Computed values

La₂WO₆ in P2₁2₁2₁ / r2SCAN / La 5d electron count per atom (filled states) 1.1 / normalized first moment of the occupied La 5d projected density of states about the VBM -2.44 eV / La 4f electron count per atom (filled states) 0.2 / normalized first moment of the occupied La 4f projected density of states about the VBM -1.37 eV / W 5d electron count per atom (filled states) 3.0 / normalized first moment of the occupied W 5d projected density of states about the VBM -3.93 eV